Simulation summary

CoVZr (Amm2, #38), (213) slab; r2SCAN; E_surf 2.28 J/m²
BaPdAl (Pbcm); r2SCAN; Vzz(Ba) -14.4 ×10²¹ V/m²; asymmetry parameter of the electric field gradient at Ba 0.06; absolute value of the nuclear quadrupole coupling constant of barium 82.1 MHz; highest nuclear quadrupole resonance frequency of barium 41.1 MHz; Vzz(Pd) 8.92 ×10²¹ V/m²; asymmetry parameter of the electric field gradient at Pd 0.06
Ta5In (Cmmm); r2SCAN; elastic stiffness constant C44 99.5 GPa; elastic stiffness constant C55 99.3 GPa; elastic stiffness constant C66 48.5 GPa
O10Sr4V3 (Immm, #71); r2SCAN+U; ⟨V_Bader⟩(Sr) 15.6 Å^3; ⟨V_Bader⟩(V) 6.7 Å^3; ⟨V_Bader⟩(O) 12.5 Å^3
AsCuIn2S2 (I-4m2, #119); r2SCAN; Im ε_inter at ħω = 0.5 eV 3.1; Im ε_inter at ħω = 0.75 eV 2.7; Im ε_inter at ħω = 1 eV 2.5; Im ε_inter at ħω = 1.25 eV 3.2; Im ε_inter at ħω = 1.5 eV 4.4; Im ε_inter at ħω = 2 eV 2.9
YRh3Ga2 (Imma); r2SCAN; bulk modulus 157 GPa
Ba2LuO6P (Fm-3m, #225), biaxially strained by +1.6% in the (001) plane, cell otherwise fixed; optPBE-vdW; lowest optical phonon frequency at Γ (imaginary shown as negative) 127.0 cm⁻¹
ZrPd2Cu (Pmmn), Hf substituting for Zr, 1 in 8; PBEsol; ΔE_sub -0.06 eV
Ag4TiZn5 (P4/mmm, #123); r2SCAN; avg. Bader charge (Ti) 1.04 e; avg. Bader charge (Ag) -0.27 e; avg. Bader charge (Zn) 0.01 e
BiO8V2Y (I-4m2, #119); r2SCAN shifted to the HSE06 gap; n∞ 2.16; ion-clamped dielectric constant 4.68; index of refraction at 589 nm 2.24; double refraction at long wavelengths 0.199; birefringence at a wavelength of 589 nm 0.223; Abbe number (νd) 22
Co3Ga2Ge (Cmmm), (131) surface; r2SCAN; work function Φ 4.68 eV
C12H10Cl2N6S2Zn (C2/c, #15); r2SCAN+rVV10; energy above the ground-state hull 234 meV atom⁻¹; cohesive energy 4.82 eV atom⁻¹; density ρ 1.94 g/cm^3
PbGeTe2 (R-3m); r2SCAN+SOC; r²SCAN energy gap with spin-orbit interaction 0.11 eV
HfAu6Zn5 (P2/m); r2SCAN; L* value 86; a* value 0.00; b* coordinate in CIELAB colour space -1; C* value in CIELAB color space 1
Sr3LaMn2W2O12 (P21); r2SCAN+U; energy above the ground-state hull 18 meV atom⁻¹; density ρ 6.80 g/cm^3
B2FeTa2 (Immm, #71); r2SCAN; Fermi-level DOS projected onto Ta 5d orbitals (per eV per Ta atom) 0.39; Fermi-level DOS projected onto Fe 3d orbitals (per eV per Fe atom) 0.59; Fermi-level DOS projected onto B 2p orbitals (per eV per B atom) 0.11